ScW2N4 [Pnnm, #58] by isotropic Eliashberg theory in r²SCAN → superconducting transition temperature from isotropic Eliashberg theory 10.5 K
HfNb2Cu [P4/nmm, #129], spin-orbit: if heavy by Eliashberg theory (on r²SCAN's linear response, with PBEsol's spin-orbit correction) → superconducting transition temperature from isotropic Eliashberg theory 13.5 K, anisotropic Eliashberg T_c (r2SCAN, with any spin-orbit correction) 14.3 K, total EPC strength 1.28, r2SCAN logarithmically averaged phonon energy ħω_log, with the spin-orbit coupling correction if any 12.5 meV, γ (r2SCAN, with SOC correction if any) 22.89 mJ/(mol K²), r2SCAN London penetration depth λ_L in the clean limit, including any SOC correction 55 nm
Cu3SiSe4 [I-42m] by isotropic Eliashberg theory in r²SCAN → superconducting transition temperature from isotropic Eliashberg theory 0.0 K
Zr3ZnO [Cmcm, #63] by isotropic Eliashberg theory in r²SCAN → superconducting transition temperature from isotropic Eliashberg theory 1.3 K
Nb2B2C [R-3m, #166], spin-orbit: if heavy by isotropic Eliashberg theory in r²SCAN → superconducting transition temperature from isotropic Eliashberg theory 11.5 K
CaZrAs2 [R-3m, #166] by isotropic Eliashberg theory in PBEsol → superconducting transition temperature from isotropic Eliashberg theory 0.0 K
Mg2Rh5SiB2 [P4/mbm, #127] by isotropic Eliashberg theory in r²SCAN → superconducting transition temperature from isotropic Eliashberg theory 0.0 K